TaNb3N4 [Pmm2] by PBE -> cell volume V 87.53 Å³, number of formula units Z 1
GaSeI [C2/m] by rVV10 -> unit cell volume (12 atoms) 382.6 Å³, volume per atom 31.88 Å³